Simulation summary

tetragonal AgGeInSe$_{4}$ in I$\bar{4}$, mobile holes (h⁺) by HSE06 with spin–orbit coupling => Seebeck coefficient (1e+18 cm⁻³ doping, 300 K) 538 μV/K, Seebeck coefficient (1e+19 cm⁻³ doping, 300 K) 342 μV/K, Seebeck coefficient (1e+20 cm⁻³ doping, 300 K) 168 μV/K, Seebeck coefficient (1e+21 cm⁻³ doping, 300 K) 68 μV/K
amorphous Al$_{0.54}$Si$_{0.46}$O$_{1.73}$ by r2SCAN+rVV10 (remark: a learned potential made the glass) => density (d) 2.673 g/cm3, elastic modulus 95.444 GPa, average coordination number of the cations 4.203, mean bond distance 1.722 Å, formation energy -3.049 eV/atom
a-MgO$_{0.73}$N$_{0.18}$ on top of InAlAs$_{2}$ by r2SCAN (remark: a learned potential made the glass; this method failed its lab check) => insulator density 2.819 g/cm3, high-frequency dielectric constant of the insulator 3.378
Gd2P3N7 in P-421m by HSE06 => theoretical minimum direct band gap 4.96 eV
cubic ordered W$_{0.75}$Mo$_{0.25}$ (1 0 0) surface in Fm$\bar{3}$m, top layer a half layer of WMo, then 2 W by r2SCAN => work function φ 3.66 eV
diamond cubic Si, substitutional C atom neighboring a substitutional C atom ($\mathrm{C_{Si}}$–$\mathrm{C_{Si}}$) by HSE06 => defect magnetic moment μ in the q = -1 state 1 μ_B, defect magnetic moment μ in the q = -2 state 0 μ_B
orthorhombic C$_{2}$CuK$_{2}$O$_{6}$ in Fdd2 by r2SCAN => theoretical VBM–CBM gap 1.61 eV
Y11Ni4Al9 in Cmmm by r2SCAN => second-order elastic constant C$_{44}$ 43.7 GPa, second-order elastic constant C$_{55}$ 57.9 GPa, second-order elastic constant C$_{66}$ 38.4 GPa
rhombohedral Pt-Ag compound Pt$_{2}$Ag$_{3}$ in R$\bar{3}$m by EAM (force field) => VRH shear modulus G 49.19 GPa, aggregate Young's modulus Y (VRH) 133.7 GPa, elastic constant C$_{11}$ 284.8 GPa, elastic constant C$_{12}$ 152.2 GPa, elastic constant C$_{13}$ 106.9 GPa, elastic constant C$_{33}$ 183.2 GPa
hexagonal Y-Ru-Al-Sn compound Y$_{3}$RuAl$_{3}$Sn$_{2}$ in P$\bar{6}$2m by r2SCAN => shear modulus G 56.0 GPa, Young's modulus E 137 GPa, lateral contraction ratio ν 0.22, theoretical density 5.77 g/cm3, B 81.2 GPa, universal elastic anisotropy index 0.50
trigonal nickel cobalt germanide NiCo$_{2}$Ge$_{2}$ in P3m1 by HSE03 (remark: without LO-TO splitting) => top zone-centre optical mode 361 cm⁻¹
HfZr3CN3 in Pm-3m by r2SCAN => compression modulus 261 GPa